Computed values

Hf$_{2}$Ti$_{4}$Al$_{3}$C$_{3}$ (hafnium titanium aluminum carbide) (C2/c) was studied in r2SCAN, where its elastic constant (C11) equals 327 GPa, its elastic constant (C12) equals 69.8 GPa, its elastic constant (C13) equals 51.6 GPa, its elastic constant (C22) equals 325 GPa, its elastic constant (C23) equals 51.5 GPa and its elastic constant (C33) equals 277 GPa.

Rh$_{5}$Ga$_{2}$Si (rhodium gallium silicide) (Pbam) was studied in r2SCAN, where its elastic constant (C11) equals 315 GPa, its elastic constant (C12) equals 149 GPa, its elastic constant (C13) equals 186 GPa, its elastic constant (C22) equals 349 GPa, its elastic constant (C23) equals 176 GPa and its elastic constant (C33) equals 363 GPa.

Within r2SCAN, juangodoyite C$_{2}$CuNa$_{2}$O$_{6}$ is found to have an elastic constant (C11) of 62.0 GPa, an elastic constant (C12) of 43.7 GPa, an elastic constant (C13) of 30.9 GPa, an elastic constant (C22) of 104 GPa, an elastic constant (C23) of 56.3 GPa and an elastic constant (C33) of 72.4 GPa.

LaGaTe2 (P21/m) was studied in r2SCAN+rVV10, where its elastic constant (C46) equals -7.5 GPa.

Mg$_{3}$Pd$_{2}$Si (magnesium palladium silicide) (C2/m) was studied in r2SCAN, where its elastic constant (C46) equals -5.1 GPa.

Within r2SCAN, NdCuSn intermetallic (P6$_{3}$mc) is found to have an elastic constant (C11) of 151 GPa, an elastic constant (C12) of 53.5 GPa, an elastic constant (C13) of 54.5 GPa, an elastic constant (C33) of 86.6 GPa and an elastic constant (C44) of 62.6 GPa.

CuNiGaF$_{6}$ (copper nickel gallium fluoride) (P$\bar{3}$1c) was studied in r2SCAN+U, where its elastic constant (C11) equals 137 GPa, its elastic constant (C12) equals 84.9 GPa, its elastic constant (C13) equals 49.6 GPa, its elastic constant (C33) equals 67.4 GPa, its elastic constant (C44) equals 3.9 GPa and its elastic constant (C15) equals -2.6 GPa.

GeSi (C2/m) was studied in r2SCAN, where its elastic constant (C46) equals 0.6 GPa.

Within r2SCAN, Rb$_{3}$Al$_{2}$H$_{9}$ (rubidium aluminum hydride) (P6$_{3}$/mmc) is found to have an elastic constant (C11) of 32.8 GPa, an elastic constant (C12) of 12.5 GPa, an elastic constant (C13) of 7.2 GPa, an elastic constant (C33) of 35.6 GPa and an elastic constant (C44) of 9.4 GPa.

Mg$_{6}$Rh$_{5}$Zn intermetallic (Immm) was studied in r2SCAN, where its elastic constant (C44) equals 79.8 GPa, its elastic constant (C55) equals 40.6 GPa and its elastic constant (C66) equals 76.6 GPa.

FeHC$_{5}$O$_{4}$ (C2/m) was studied in r2SCAN, where its elastic constant (C46) equals 9.6 GPa.

Within r2SCAN+rVV10, F$_{2}$NbS$_{2}$ (P$\bar{1}$) is found to have an elastic constant (C45) of 1.8 GPa, an elastic constant (C46) of -2.6 GPa and an elastic constant (C56) of -1.4 GPa.